Simulation summary

1. Cu2ZnO3 [I-4m2]: r²SCAN+U net moment per formula unit 0.00 μB
2. Na2UCl6 [P4_2/mnm]: r²SCAN+U magnetic moment per formula unit 2.00 μB
3. FeTi2Ga2 [P4/mbm]: DFT-LDA (remark: another spin order may be lower) total spin moment 0.78 μB per formula unit
4. AgScSi2O6 [C2/c]: HSE net moment 0.00 μB/formula unit